DFT results

Rb2 S4 Sc1 Y1 [P2/m] by r2SCAN => volume of the conventional unit cell 207.2 Å³, number of formula units Z 1
HfNb2Te6 [C2/m] by r²SCAN+D3(BJ) => cell volume 495.0 Å³, number of atoms in the cell 18
CrNi2Ag [P4/mmm] by N12 => unit cell volume (4 atoms) 48.84 Å³, volume per atom 12.21 Å³
hcp copper by PBEsol => volume of the unit cell 22.82 Å³, number of atoms in the cell 2
Ba2 Cd1 Zn7 [P-4m2] by PBEsol => unit-cell volume 218.9 Å³, number of formula units Z 1
Ag1 Au1 In1 Ni1 [F222] by PBEsol => unit cell volume 255.7 Å³, number of formula units Z 4
Ba2 Bi1 O6 Sc1 [P4/mmm] by MACE-MPA-0 (machine-learned potential) => unit cell volume (10 atoms) 155.1 Å³
Ru2CuSn [P3] by r2SCAN => unit cell volume 1182 Å³, number of atoms in the cell 80
Cu1 Li4 N2 Na1 [P6/mmm] by r2SCAN => unit cell volume (Z = 1) 95.84 Å³
trigonal barium disilicide [P-3m1] by PET-OMAD-S (machine-learned potential) => volume of the conventional unit cell 73.72 Å³, number of formula units Z 1
As2 B5 N3 [Imm2] by PBEsol => cell volume V 171.2 Å³, number of formula units Z 2
Ba2 O6 Sr1 W1 [C2/m] by Hartree-Fock => volume of the conventional unit cell 326.1 Å³, number of atoms in the cell 20